Computed values

Cd3In3P3SeS2 (space group Cm) by hybrid DFT (HSE06) -> unit cell volume (24 atoms) 627.2 Å³
tetragonal LiLuS$_2$ (space group I4$_1$/amd) by SCAN+rVV10 -> unit cell volume 302.7 Å³, number of formula units Z 4
orthorhombic Co$_2$Fe$_3$Ni (space group Cmmm) by DFT-PBE -> cell volume (12 atoms) 137.7 Å³, volume per atom 11.47 Å³
orthorhombic IrMoO$_5$ (space group Amm2) by PET-OMat-S (machine-learned potential) -> unit cell volume 187.5 Å³, number of formula units Z 2